formula	space group	theory	remark	result
2H-AlCuO₂	P6₃/mmc	DFT-LDA	-	lowest zone-center optical phonon frequency (negative if imaginary) 79.09 cm⁻¹
P-6m2 GaSe(0001) on P-3m1 Tm2O2S(0001), fit 2	-	r2SCAN+rVV10	-	interface separation energy 0.293 J m⁻²; shortest distance across the interface 3.24 Å; interfacial dipole -0.0757 eV
α-Zn₂BaAs₂	-	r2SCAN with spin–orbit coupling	The undoped crystal's own electrons and holes change the coefficient by 10 μV/K or more up to 10¹⁸ per cm³ at 600 K and up to 10¹⁹ at 900 K, and the second set's often at heavier doping and lower temperature too. Those values, of which some even have their sign reversed, hang on the gap, and on giving electrons and holes the same relaxation time. r2SCAN usually makes a gap too narrow. HSE06 gives these bands a gap of 0.72 eV	ratio of electrical conductivity to relaxation time at room temperature without doping 0.00010 ×10¹⁸ per Ω m s; ratio of electrical conductivity to relaxation time at 600 K without doping 0.031 ×10¹⁸ per Ω m s; ratio of electrical conductivity to relaxation time at 900 K without doping 0.28 ×10¹⁸ per Ω m s
RuMnHf₂	Fm-3m	r2SCAN meta-GGA	-	per-atom electron population of the occupied Hf(5d) states 3.0; occupied Hf 5d band center relative to the Fermi level -2.43 eV; per-atom electron population of the occupied Mn(3d) states 5.9; occupied Mn 3d band center relative to the Fermi level -1.77 eV; per-atom electron population of the occupied Ru(4d) states 7.3; occupied Ru 4d band center relative to the Fermi level -2.74 eV